Calculated properties

[r2SCAN+D3(BJ)] C7H5N3O6 (P-1) (remark: doubtful: the cell isn't fully relaxed): unit cell volume = 426.8 Å³, number of formula units Z = 2, volume per atom = 10.16 Å³
[PBEsol] AlIn3N4 (P-43m): unit cell volume = 112.5 Å³, number of formula units Z = 1
[r2SCAN+U] Mn2FeCr3O8 (R-3m): unit cell volume (hexagonal axes, 42 atoms) = 455.7 Å³
[PBEsol] NbV2C3 (Immm): unit cell volume = 114.6 Å³, number of atoms in the cell = 12
[r2SCAN] BaSrNi2 (Amm2): unit cell volume (8 atoms) = 221.9 Å³
[PBEsol] Mg3SiTe (Pm-3m): unit cell volume (Z = 1) = 124.8 Å³, volume per atom = 24.95 Å³
[PET-OMat-S+D3(BJ) (machine-learned potential)] HgMg2Zn2SeTe4 (Cm): unit cell volume = 1205 Å³, number of atoms in the cell = 40, volume per atom = 30.13 Å³
[r2SCAN-L] Zr4C2SbP (P-6m2): unit cell volume (Z = 1) = 135.3 Å³